{"formula": "non-crystalline HfO2", "case": "Re_Hf, averaged over sites, EF − Ev = 0, μ(Re) = E(hcp Re) and μ(Hf) = E(hcp Hf) per atom", "xc": "r²SCAN", "remark": "the same calculation in HSE06 failed its lab check; a learned potential made the glass", "formation energy (charge +3) [eV]": 3.71, "formation energy (charge +2) [eV]": 4.53, "formation energy (charge +1) [eV]": 5.83, "formation energy (charge 0) [eV]": 8.04, "formation energy (charge -1) [eV]": 11.03}
{"formula": "non-crystalline AlN", "case": "N_i, site-averaged, electron reservoir at the VBM and atomic reservoir of N2 molecules", "xc": "r²SCAN", "remark": "the same calculation in HSE06 failed its lab check in oxides; a learned potential made the glass", "formation energy (charge +1) [eV]": 1.26, "formation energy (charge 0) [eV]": 1.63, "formation energy (charge -1) [eV]": 2.22, "formation energy (charge -2) [eV]": 4.34, "formation energy (charge -3) [eV]": 5.96}
{"formula": "non-crystalline TiO2", "case": "H_i, site-averaged, electron reservoir at the VBM and atomic reservoir of H2 molecules", "xc": "HSE", "remark": "this method failed its lab check; a learned potential made the glass", "formation energy (charge +1) [eV]": -3.65}
{"formula": "amorphous SrTiO3", "case": "Sr vacancy, mean over sites, Fermi level at the valence band's top, against fcc Sr", "xc": "r²SCAN", "remark": "the same calculation in HSE06 failed its lab check; a learned potential made the glass", "formation energy (charge 0) [eV]": 8.16, "formation energy (charge -1) [eV]": 9.17, "formation energy (charge -2) [eV]": 9.80}
{"formula": "non-crystalline ZnSnO3", "case": "C_i, averaged over sites, EF = E_VBM, μC = E(graphite) per atom", "xc": "r²SCAN", "remark": "the same calculation in HSE06 failed its lab check; a learned potential made the glass", "formation energy (charge +4) [eV]": -3.71, "formation energy (charge +2) [eV]": -1.22, "formation energy (charge 0) [eV]": 2.36}
{"formula": "non-crystalline Nb2O5", "case": "F_O, site mean, εF = ε_VBM, chemical potentials taken from the total energies of the F2 and O2 molecules", "xc": "HSE", "remark": "this method failed its lab check; a learned potential made the glass; the carrier often lies away from the defect", "formation energy (charge -1) [eV]": 3.86}
{"formula": "non-crystalline LaAlO3", "case": "F_i, site-averaged, electron reservoir at the VBM and atomic reservoir of F2 molecules", "xc": "HSE", "remark": "this method failed its lab check; a learned potential made the glass; the carrier often lies away from the defect", "formation energy (charge 0) [eV]": -2.08}
{"formula": "HfZrO4", "case": "neutral V_O (on the site with bonds of Zr 2.03, Hf 2.13, Zr 2.16 Å), ordered ferroelectric, charge state 0", "xc": "CCSD(T) embedded in RPA+", "remark": "this method missed its lab check", "formation energy (against half a free O2 molecule) [eV]": 7.00}